rhombohedral K6HgF8 (No. 148) was studied in r2SCAN, where its electron mass (in the ab plane) equals 1.1 m_e and its electron mass (along c) equals 1.2 m_e.
rhombohedral C16H39NaO6Si3 (No. 146) was studied in r2SCAN+rVV10, where its electron mass (in the ab plane) equals 1.3 m_e and its electron mass (along c) equals 1.2 m_e.
rhombohedral CuZnTi(PO4)3 (No. 161) was studied in r2SCAN, where its electron mass (in the ab plane) equals 11 m_e and its electron mass (along c) equals 16 m_e.
triclinic C10H7Br2NO3S (No. 2) was studied in r2SCAN+rVV10, where its electron mass (at 4° from b) equals 2.7 m_e and its electron mass (at 4° from the normal to the bc plane) equals 12 m_e.
thorite (ThSiO4) was studied in r2SCAN, where its electron mass (in the ab plane) equals 4.4 m_e and its electron mass (along c) equals 2.4 m_e.
Within r2SCAN, tetragonal Cs2MgF4 (No. 139) is found to have an electron mass (in the ab plane) of 0.49 m_e and an electron mass (along c) of 0.47 m_e.
alphaII-VO(PO4) was studied in r2SCAN+rVV10, where its electron mass (in the ab plane) equals 2.4 m_e and its electron mass (along c) equals 6.5 m_e.
SrPu2H8 (C2/m) was studied in r2SCAN, where its electron mass (at 19° from c) equals 18 m_e and its electron mass (along b) equals 20 m_e.